Simulation summary

cubic MgLuPdAg in F-43m, #216; LDA; cell volume V (Z = 4): 288.0 Å³
LaMg4Pd2 in P42/mnm; r²SCAN; cell volume V: 298.9 Å³; number of atoms in the cell: 14
orthorhombic CdCrF5 in Immm, #71; r2SCAN+U; cell volume V: 198.4 Å³; number of formula units Z: 2; volume per atom: 14.17 Å³
monoclinic Ba2Ag5YSe5S in Cm, #8; SevenNet-0 (machine-learned potential); cell volume V (Z = 2): 729.0 Å³; volume per atom: 26.03 Å³
orthorhombic BaZnAlGa2 in Imm2, #44; r²SCAN; cell volume V: 221.4 Å³; number of atoms in the cell: 10
rocksalt hafnium mononitride in Fm-3m, #225; r²SCAN; cell volume V (8 atoms): 92.24 Å³; volume per atom: 11.53 Å³
tetragonal mercury(I) fluoride (HgF) in I4/mmm, #139; optB88-vdW; cell volume V (8 atoms): 152.6 Å³
vanadium(IV) oxide(R); GGA-PBEsol; cell volume V: 57.76 Å³; number of formula units Z: 2